rhombohedral strontium palladium antimonide SrPd₂Sb (R3̄m, rhombohedral)
functional: DFT (r2SCAN)
interband imaginary permittivity ε″ at 3 eV: 5.5
interband imaginary permittivity ε″ at 5 eV: 4.9

Hf3Mo2Se9Te (P3m1)
functional: rVV10
V/N: 24 Å3/atom

ErSi on top of Si(100), with Sn segregated at the interface
functional: r²SCAN with HSE06 band edges
remark: this method failed its lab check; 4f levels left out
Schottky barrier to the conduction band: 0.43 eV
Schottky barrier to the valence band: 0.69 eV

hexagonal sodium manganese telluride Na₆MnTe₄ (P6₃mc, hexagonal), 300 K
functional: r²SCAN+rVV10
κ_ph: 0.63 W m⁻¹ K⁻¹
κ_lat without phonon-isotope scattering: 0.63 W m⁻¹ K⁻¹
lattice thermal conductivity κ_L for 100 nm grains: 0.53 W m⁻¹ K⁻¹
lattice thermal diffusivity (D_lat): 0.47 mm²/s
isochoric volumetric heat capacity: 1.34 MJ/(m³ K)
heat-capacity-weighted anharmonic linewidth-to-frequency ratio in percent: 5.3

hexagonal W-Ni compound WNi₃ (P6₃/mmc, hexagonal)
functional: EAM (force field)
lowest ω_opt(Γ) (< 0 if imaginary): -90.02 cm^-1

TaNbC2 (R3m), (11-20) surface, 7.7 Å film
functional: hybrid DFT (HSE06)
work function: 4.0 eV

orthorhombic rubidium plutonium chloride Rb₂PuCl₅ (Pnma, orthorhombic), (100) facet, Cl-terminated, with Cl and 2 Rb beneath, from the bulk band edges
functional: hybrid DFT (HSE06)
surface electron affinity (EA): 2.6 eV

amorphous yttrium hafnium aluminum oxide (Y₀.₃₉Hf₀.₃₁Al₀.₃O₁.₆₅₅)
functional: r²SCAN+rVV10
remark: a learned potential made the glass; this method failed its lab check; its conductivities tend to be low
Allen-Feldman thermal conductivity at 600 K: 1.02 W m⁻¹ K⁻¹